Calculated properties

Crystal; Symmetry; System; Theory; Result
BaNb2O6; Pmma; +2.4% biaxial strain in the (001) plane, other dimensions held; DFT (r2SCAN); "average nearest-neighbor distance 2.071 Å; min. Ba–1NN distance 2.848 Å; maximum first-shell Ba–neighbour separation r_max 2.964 Å"
Ca2AgCuF8; P-1; -; DFT (r2SCAN); "formation energy relative to the convex hull 37 meV atom⁻¹; atomization energy per atom 4.39 eV/atom; density ρ 4.21 g cm⁻³"